DFT results

Crystal  Symmetry  Theory  Remark  Result
Cd6ZnTe7  R3m  PBEsol  -  lowest q = 0 optical phonon frequency ν_opt (minus sign if imaginary) 16.78 1/cm; mean κ_lat (T = 300 K) 4.071 W/m·K; κ_L (⊥ c, 300 K) 4.050 W/m·K; lattice contribution to the c-axis thermal conductivity at 300 K 4.112 W/m·K; average κ_L at 300 K (isotopically pure) 4.137 W/m·K
Zr2Ir2Ga  Immm  r2SCAN  -  shortest Ir–Ga distance 2.54 Å; shortest Zr–Ir distance 2.76 Å
C15H9NO3  P21  r2SCAN+rVV10  -  average QTAIM charge of C 0.06 e; average QTAIM charge of O -0.72 e; average QTAIM charge of N 0.37 e
W2Si3Ge  Amm2  AM05  -  electronic density of states near the Fermi level (within about 0.2 eV) 0.333 states/eV per atom
Ta3NbMo2C2N4  P3m1  r2SCAN  -  V/N 11 Å³ per atom
AgCuNiSn  Pmmm  r2SCAN  -  formation energy per atom 0.1 eV atom⁻¹
Zr3Nb in contact with hafnium oxide  -  r2SCAN with HSE06 band edges  a learned potential made the glass; doubtful  p-SBH 4.311 eV
Hf2PtAl3  R-3m  r2SCAN  -  shear modulus of elasticity 101 GPa; Young's modulus 249 GPa; Poisson's coefficient ν 0.23; crystallographic density D_x 10.4 g/cm3; bulk modulus under hydrostatic loading 154 GPa; universal anisotropic index 0.01
BaCuBiTe3  P21/m  AK13  -  electron effective mass 0.41 m₀
K2YbCuCl6  Fm-3m  r2SCAN+rVV10  -  average Bader volume of K 23.2 Å3; average Bader volume of Yb 13.9 Å3; average Bader volume of Cu 10.9 Å3; average Bader volume of Cl 31.0 Å3
BaSr2Al5  P63/mmc  r2SCAN  -  occupation n_5p per Ba atom 5.9; occupied Ba 5p band centre relative to E_F -14.32 eV; occupation n_3p per Al atom 2.6; occupied Al 3p band centre relative to E_F -2.23 eV
LaCe2CuN4  Cmcm  r2SCAN  -  m_e* along a 6.2 m₀; electron effective mass along b 12 m₀; electron effective mass along the c axis 14 m₀